Crystal, Symmetry, Functional, Result
CaAg3, Pm-3m, PW91, unit cell volume (Z = 1) 84.49 Å³
double perovskite LiLa2NbO6, -, DFT-PBEsol, unit cell volume 253.2 Å³; number of atoms in the cell 20
In4N3P, No. 156, GFN1-xTB (tight binding), unit cell volume 156.8 Å³; number of formula units Z 1
Bi11NiF36, No. 5, DFT-PBEsol, unit cell volume 1235 Å³; number of atoms in the cell 96; volume per atom 12.86 Å³